Simulation summary

| formula | space group | system | method | remark | workfunction [eV] |
|---|---|---|---|---|---|
| cubic perovskite SrNbO3 | Pm-3m | (110) surface | r²SCAN | - | 2.86 |
| tetragonal V2MoO6 | No. 136 | (001)-oriented surface, 8.2 Å thick | HSEsol | - | 4.30 |
| orthorhombic EuNiSi2 | No. 63 | (010)-oriented surface, Eu-terminated, with Si beneath | r²SCAN | - | 1.97 |
| HfPd2Ag | P4/mmm | (110) surface, 4.8 Å film | HSE | doubtful | 4.13 |
| Pt2SnBi | - | (001) film, about 15 Å thick ({10-10} on the underlying hexagonal axes), with Sb for the outermost Bi | N12 | - | 4.40 |
| monoclinic Ca2MgRuO6 | No. 14 | (001)-oriented surface, Ca2O2-terminated, with 2 O beneath | r²SCAN | - | 4.37 |
| tetragonal ScNi2P2 | No. 139 | (103)-oriented surface, Ni-terminated, with P beneath | r²SCAN | - | 4.31 |
| Zr2NbPd | P4/mmm | (001) surface, ending in Pd over Zr | r²SCAN | - | 4.34 |
| tetragonal ScNb4C4 | No. 87 | (101)-oriented surface, Nb-terminated, with C and Nb beneath | r²SCAN | - | 3.29 |
| rhombohedral Pt2AuCu | No. 166 | (11-20)-oriented surface, 12.4 Å thick | r²SCAN | - | 5.09 |
| LaPd4Sb | Cmmm | (110) surface, ending in LaPd over Pd | r²SCAN | - | 3.22 |
| cubic DySe | No. 225 | (100)-oriented surface, DySe-terminated, with DySe beneath | r²SCAN | - | 2.72 |